First-principles data

Crystal; Space group; Method; Result
Ti2VAu; P4/mmm; r2SCAN; "cell volume V 64.60 Å³; number of atoms in the cell 4"
Al3GaBP5; Cm; PET-OMat-S+D3(BJ) (machine-learned potential); "volume of the conventional unit cell (20 atoms) 364.5 Å³; volume per atom 18.23 Å³"
Mg5HgO6; Cmmm; MACE-MPA-0 (machine-learned potential); cell volume (24 atoms) 257.0 Å³
EuGe2-type barium silicide; -; r2SCAN; "unit-cell volume 76.56 Å³; number of atoms in the cell 3"
LiBaAs; P4/nmm; rev-vdW-DF2; "volume of the unit cell 155.1 Å³; number of formula units Z 2"
In2TeSe; Pm; r2SCAN; "unit cell volume (8 atoms) 274.2 Å³; volume per atom 34.28 Å³"
Fe2CoNi2; I4mm; PET-OMat-S (machine-learned potential); unit-cell volume (Z = 2) 113.9 Å³
Co3MoN4; Pmn21; r2SCAN; volume of the unit cell (Z = 2) 158.2 Å³
SrCaAuAl; Amm2; PBEsol; conventional cell volume (Z = 2) 225.6 Å³
Ba4Ti6O13N; Fmm2; r2SCAN; cell volume (Z = 4) 1233 Å³
Ga4Se3S; P63mc; MACE-MPA-0+D3(BJ) (machine-learned potential); "volume of the unit cell 385.3 Å³; number of formula units Z 2; volume per atom 24.08 Å³"
PtCu; Pm-3m; LDA; "cell volume V 25.62 Å³; number of formula units Z 1"
BiSbSe2S2; Cmc21; vdW-DF-cx; "conventional cell volume 603.6 Å³; number of formula units Z 4"
Ti3Co2RuSi3; Amm2; MACE-MPA-0 (machine-learned potential); "unit cell volume 242.1 Å³; number of formula units Z 2"
CuHg2GaTe4; I-42m; r2SCAN+rVV10; "unit cell volume 489.8 Å³; number of atoms in the cell 16"
AcAmZr2O7; Imma; r2SCAN; "cell volume 637.1 Å³; number of atoms in the cell 44"
Ti3Co2NiSi3; Amm2; r2SCAN; "unit cell volume 230.3 Å³; number of atoms in the cell 18; volume per atom 12.80 Å³"
Ag2Sn5; C2/m; AM05; volume of the conventional unit cell (Z = 2) 332.7 Å³
KSrNb2O6; Fm-3m; r2SCAN; "volume of the conventional unit cell (Z = 4) 517.6 Å³; volume per atom 12.94 Å³"
D019 Fe3Ga; P63/mmc; r2SCAN; "unit cell volume 97.60 Å³; number of atoms in the cell 8; volume per atom 12.20 Å³"
PdAuIn2; Fm-3m; r2SCAN; conventional cell volume (16 atoms) 298.6 Å³
Cs2KYBr6; I4/mmm; r2SCAN; "cell volume V (20 atoms) 814.4 Å³; volume per atom 40.72 Å³"
Ti2CuAl; Amm2; r2SCAN+SOC; "unit cell volume (Z = 2) 123.9 Å³; volume per atom 15.48 Å³"
Sr2ZrNbO6; Fm-3m; r2SCAN; "cell volume V 548.0 Å³; number of formula units Z 4"
La2Fe2O7; Fd-3m; r2SCAN+U; "unit cell volume 1121 Å³; number of atoms in the cell 88"
HfZrV2As2; I4mm; r2SCAN; "cell volume 199.0 Å³; number of formula units Z 2"
SrYAl3O7; Cmm2; HSE06; "unit-cell volume (Z = 4) 620.6 Å³; volume per atom 12.93 Å³"
LiBTeO5; C2/c; r2SCAN; "volume of the unit cell 310.1 Å³; number of atoms in the cell 32"
Ca2PbTe3; P-3m1; PBEsol; "unit cell volume 192.6 Å³; number of formula units Z 1"
LaAgSe2; P21/c; r2SCAN; "volume of the conventional unit cell 407.2 Å³; number of atoms in the cell 16"
Pb2STe; R-3m; r2SCAN+rVV10; "cell volume (hexagonal axes) 718.7 Å³; number of formula units Z 6"
Cu3In2AlO6; C2/m; LDA; unit cell volume (24 atoms) 288.6 Å³